crystal; space group; theory; unit cell volume [Å³]; number of atoms in the cell
trigonal Ge7Pb4Sn; P3m1; BLYP; 403.9; 12